First-principles data

| formula | space group | system | functional | result | measured |
|---|---|---|---|---|---|
| magnesium chromium selenide (MgCr₄Se₈) | F-43m | at 600 kelvin | r²SCAN | phonon frequency below which 50% of the heat is carried for a grain size of 100 nm 41 cm-1; phonon frequency below which 90% of the heat is carried for a grain size of 100 nm 100 cm-1 | - |
| TeSe | I4/mmm | - | HSE | bandgap calculated with spin–orbit coupling (SOC) 0.00 eV | Se0.5Te0.5 (alloy, P3121): optical gap 0.75 eV (approximate, nominal composition, optical absorption) |
| Ga₂RbCsAs₂O₇ | Imm2 | - | r²SCAN | splitting of the top two valence bands 0.39 eV | - |
| Ca₅Ag₃ on a diamond (001) substrate | - | - | r²SCAN | interface energy 3.59 J m⁻² | - |